First-principles data

B3LYP run on rhombohedral Sr4Te3 (R-3m), -2% uniaxial strain along [11-20] finished: mean atomic volume = 42.3 Å³ per atom